[DFT-PBEsol] Sr2TiO3F2 (P4/nmm): total (electronic + ionic) dielectric constant = 19.8